First-principles data

the RPA on two polymorphs predicts that Gd2S3-type Y2O3 in Pnma has a RPA correction to the energy difference E − E$_{start}$ of 0.0 meV per atom and a ΔE$_{RPA}$ relative to the initial structure of 0.0 meV per atom.